Q: What does DFT-r2SCAN give for Zn2Si2SbAs3 [C2]?
A: The 44 component of the elastic stiffness tensor in Voigt notation is 55.4 GPa, the 55 component of the elastic stiffness tensor in Voigt notation is 39.7 GPa, the 66 component of the elastic stiffness tensor in Voigt notation is 57.6 GPa, the 15 component of the elastic stiffness tensor in Voigt notation is -14.6 GPa, the 25 component of the elastic stiffness tensor in Voigt notation is 2.2 GPa and the 35 component of the elastic stiffness tensor in Voigt notation is 12.2 GPa.

Task: estimate the DFT-r2SCAN result for tetragonal HoRh$_{2}$Ge$_{2}$ (101) [I4/mmm] (Ho termination above Rh).
Answer: work function 2.9 eV

Task: estimate the r²SCAN+rVV10 result for La2SnO5 [C2/c].
Answer: magnetization M 0.0 μ_B/atom

Task: estimate the DFT-HSE06 result for a nearest-neighbor O$_{i}$–H$_{i}$ pair in diamond-cubic germanium.
Answer: pair binding energy for p-type limit, E$_{F}$ = E$_{v}$ (isolated defects minus complex) 1.04 eV, pair binding energy for E$_{F}$ = E$_{v}$ + E$_{g}$/2 (isolated defects minus complex) 1.04 eV, pair binding energy for n-type limit, E$_{F}$ = E$_{c}$ (isolated defects minus complex) 0.44 eV and pair binding energy for neutral pair from neutral constituents (isolated defects minus complex) 0.96 eV

Task: estimate the DFT-r2SCAN result for hexagonal Ti$_{4}$SiC$_{2}$Sb [P$\bar{6}$m2].
Answer: density of electronic states at ε$_{F}$ 0.47 per eV per atom

Q: What does r²SCAN+rVV10 give for the hexagonal Nb$_{4}$AlC$_{3}$(0001)/hexagonal AlN(11$\bar{2}$0) interface, fit 3 (remark: this method failed a lab check: work of separation)?
A: The W$_{sep}$ is 2.55 J/m2.

Task: estimate the DFT-r2SCAN result for Mo2Ni6Ir [Fmmm].
Answer: density of electronic states at ε$_{F}$ 0.96 per eV per atom

Task: estimate the DFT-HSE06 result for Au2(Se2O5)(SeO3)2 [C2/c].
Answer: theoretical minimum direct energy gap 3.26 eV, theoretical band gap with SOC 3.07 eV and theoretical spin-orbit-corrected direct band-gap energy 3.34 eV

Task: estimate the DFT-r2SCAN result for ScHfBi [P4/nmm].
Answer: density of states within about 0.2 eV of the Fermi energy 0.783 states/eV per atom, polycrystalline shear modulus in the Voigt-Reuss-Hill approximation 33.21 GPa, Hill Young's modulus E$_{H}$ 87.81 GPa, second-order elastic constant C$_{11}$ 107.8 GPa, second-order elastic constant C$_{12}$ 65.38 GPa and second-order elastic constant C$_{13}$ 60.42 GPa

Task: estimate the r²SCAN with hybrid band edges result for the a-Dy$_{0.6}$Hf$_{0.4}$O$_{1.7}$/GaN interface (remark: a learned potential made the glass; this method failed a lab check: barrier for electrons; 4f levels left out).
Answer: electron injection barrier 1.651 eV

Q: What does r²SCAN+rVV10 give for ScAsTe [P4/nmm]?
A: The rigidity modulus is 41 GPa and the Young's modulus is 104 GPa.

Q: What does r²SCAN+U give for rhombohedral MgNi$_{2}$WO$_{6}$ [R3]?
A: The VB1–VB2 splitting in the spin channel of the VBM is 0.05 eV.

Task: estimate the DFT-r2SCAN result for trigonal CaTiWO$_{6}$ [P$\bar{3}$1c].
Answer: mean Bader atomic volume of calcium 12.3 Å3, mean Bader atomic volume of titanium 6.8 Å3, mean Bader atomic volume of tungsten 8.6 Å3 and mean Bader atomic volume of oxygen 14.3 Å3

Task: estimate the DD-r²SCANH result for orthorhombic ordered Ga$_{0.75}$Al$_{0.25}$P$_{0.25}$As$_{0.75}$ [Pmm2] (+3% biaxial strain in the (001) plane).
Answer: theoretical smallest direct gap 1.523 eV

Task: estimate the r²SCAN with HSE06 band edges result for tetragonal Cu$_{2}$MgTiS$_{4}$ [I$\bar{4}$2m].
Answer: p-type Fermi-level pinning energy relative to the valence band maximum 0.21 eV and n-type doping limit (E$_{CBM}$ − E$_{F}$) 1.09 eV

Q: What does DFT-r2SCAN give for monoclinic iron ditelluride [C2/m]?
A: The n(Fe 3d) per atom summed over filled states is 6.6, the occupied Fe 3d band centre relative to E$_{F}$ is -3.23 eV, the n(Te 5s) per atom summed over filled states is 1.9, the occupied Te 5s band centre relative to E$_{F}$ is -11.69 eV, the n(Te 5p) per atom summed over filled states is 4.4 and the occupied Te 5p band centre relative to E$_{F}$ is -3.38 eV.